Computed values

| compound | symmetry | system | functional | remark | result |
|---|---|---|---|---|---|
| C40 Al2W (0001) surface | - | Al2W termination above Al2W | r²SCAN | - | change in distance of the outermost W atoms from the slab midplane on relaxation -0.24 angstrom; change in distance of the outermost Al atoms from the slab midplane on relaxation 0.17 angstrom |
| Ca3EuO12Zr4 | Pm | - | r²SCAN shifted to the HSE06 gap | - | calculated excess of the optical onset over the energy gap 0.16 eV; energy at which direct absorption first reaches 10 per micrometre 6.24 eV; α_dir(589 nm) 3.9 per μm; maximum theoretical PV efficiency for a 0.5-micrometer-thick absorber (direct absorption only) 20.3 % |
| Sr2YNbO6 | P21/c | (10-1) surface, ending in O over O and O, from the bulk band edges | HSE | - | surface ionization potential 6.8 eV |
| Al3B2InP6 | P1 | neutral boron-on-phosphorus antisite defect (site 6 of 6), 24-atom supercell, referenced to the pure elements | optB88-vdW | doubtful: it includes the strain energy of another functional's geometry | formation enthalpy 1.6 eV |